Calculated properties

Q: What does DFT-r2SCAN give for intermetallic La5Cu2Sn in I4/mcm?
A: The EFG V_zz (Cu) is -3.39 ×10²¹ V/m², the η of the EFG at Cu is 0.51, the Cu quadrupolar coupling constant C_Q (absolute value) is 18.0 MHz, the highest zero-field quadrupole resonance frequency of the Cu nuclei is 9.40 MHz, the EFG V_zz (Sn) is -7.19 ×10²¹ V/m² and the η of the EFG at Sn is 0.00.

Task: estimate the DFT-r2SCAN result for ordered Rb2ZnSn0.5Ge0.5 in Amm2.
Answer: energy above the hull (EAH) 0.0 meV per atom, crystal binding energy relative to isolated atoms 1.84 eV/atom, D_calc 3.71 g/cc and heat of formation with spin-orbit effects included -0.210 eV/atom